First-principles data

When La3BiO (Pm-3m) is calculated with r2SCAN+rVV10, the incompressibility is 77 GPa.
We ran r2SCAN+rVV10 on Bi<sub>2</sub>Sn<sub>3</sub>S<sub>6</sub> (C2/m, #12) and found that its calculated smallest direct gap is 0.23 eV and its calculated band gap with SOC is 0.06 eV.
We ran r2SCAN + SOC on TbRhSi<sub>3</sub> (I4mm, #107) (remark: The undoped crystal's own electrons and holes change the coefficient by 10 μV/K or more up to 10²¹ per cm³ at 300 K, up to 10²¹ at 600 K and up to 10²¹ at 900 K, and the second set's often at heavier doping and lower temperature too. Those values hang on the overlap, and on giving electrons and holes the same relaxation time. In the DFT code and without spin-orbit coupling, HSE06 gives these bands no gap) and found that its intrinsic σ/τ along the a axis at 300 K is 430 ×10¹⁸ per Ω m s, its intrinsic σ/τ along the a axis at 600 K is 430 ×10¹⁸ per Ω m s, its intrinsic σ/τ along the a axis at 900 K is 430 ×10¹⁸ per Ω m s, its σ<sub>c</sub>/τ (undoped, 300 K) is 330 ×10¹⁸ per Ω m s, its σ<sub>c</sub>/τ (undoped, 600 K) is 330 ×10¹⁸ per Ω m s and its σ<sub>c</sub>/τ (undoped, 900 K) is 330 ×10¹⁸ per Ω m s.
When valence-band holes in CaZnAsF (P4/nmm, #129) is calculated with r2SCAN + SOC, the max. power factor/τ (T = 300 K) is 31 ×10¹⁰ W/(m K² s), the max. power factor/τ (T = 600 K) is 67 ×10¹⁰ W/(m K² s) and the max. power factor/τ (T = 900 K) is 97 ×10¹⁰ W/(m K² s).
We ran r2SCAN on PrPdSi (P2<sub>1</sub>/c, #14) and found that its C46 is 2.6 GPa.
We ran r2SCAN on Y<sub>3</sub>Mg<sub>2</sub>Au<sub>3</sub>In (Amm2, #38) and found that its D(E<sub>F</sub>) with spin-orbit interaction is 0.59 per eV per atom.
When SmPdP (P6<sub>3</sub>/mmc, #194) is calculated with r2SCAN, the reflectance dip wavelength is 410 nm and the reflectance at the dip is 33 %.
When Ga<sub>2</sub>V<sub>2</sub>O<sub>7</sub> (110) (C2/m, #12) (14.6 Å slab) is calculated with r2SCAN+rVV10, the surface energy per unit area is 0.9 J/m2.
When the tetragonal ZrH<sub>2</sub>(101)/rhombohedral BaTiF<sub>6</sub>(11-20) interface is calculated with r2SCAN+rVV10 (remark: this method failed a lab check: work of separation), the work per unit area to separate the interface into two free surfaces is 0.82 J/m2.
We ran Boltzmann equation in PBEsol on α-Ga<sub>4</sub>GeO<sub>8</sub> (C2/m, #12) (temperature: 300, grain: 20) and found that its average lattice thermal conductivity at 300 K from the Boltzmann transport equation (PBEsol) is 13.90 W/m·K, its PBEsol Boltzmann-transport lattice thermal conductivity κ<sub>l</sub> along the lowest-κ direction at 300 K is 8.68 W/m·K, its lattice thermal conductivity anisotropy κ<sub>max</sub>/κ<sub>min</sub> at 300 K (PBEsol, BTE) is 2.41, its mean relative phonon linewidth at 300 K (BTE, PBEsol) is 1.44 %, its interband tunnelling share of κ<sub>lat</sub> at 300 K (Boltzmann equation, PBEsol functional) is 2.52 % and its mean phonon thermal conductivity κ<sub>ph</sub> at 300 K and 20 nm grain size from the Boltzmann transport equation with PBEsol force constants is 5.09 W/m·K.
When LaCu3Si (P4mm) is calculated with MACE-MPA-0 (machine-learned potential), the minimum optical phonon frequency ω<sub>min</sub> at the Γ point (imaginary modes negative) is 58.45 cm⁻¹.
When MgZnSSe (Pm) (+1.6% biaxial strain in the (001) plane, other dimensions held) is calculated with LDA, the energy difference ΔE with respect to the unstrained lattice is 4.995 meV/atom and the average in-plane normal stress (+ tensile, − compressive) is 2.315 GPa.